Simulation summary

YAu2SnAl (P4/nmm, tetragonal) by MS-B86bl -> volume of the conventional unit cell (10 atoms) 212.1 Å³, volume per atom 21.21 Å³
Ca4BiSeSI (I-4m2, tetragonal) by LDA -> volume of the conventional unit cell 441.8 Å³, number of formula units Z 2